Formula  Space group  Theory  Result
Ti₁₁MnO₄  P6₃/mmc  DFT (r2SCAN)  unit-cell volume 425.0 Å³; number of formula units Z 2
HfZr2Se6  R-3  PET-OMat-S+D3(BJ) (machine-learned potential)  unit-cell volume (hexagonal axes) 657.4 Å³; number of atoms in the cell 27
SbNS₂F₆  C2/m  rev-vdW-DF2  unit-cell volume 338.2 Å³; number of atoms in the cell 20
Al3As2P  Cmc21  revPBE  unit-cell volume (24 atoms) 550.4 Å³